D03 Fe3Ga (Fm-3m) was studied in PBEsol, where its unit cell volume equals 181.9 Å³ and its number of atoms in the cell equals 16.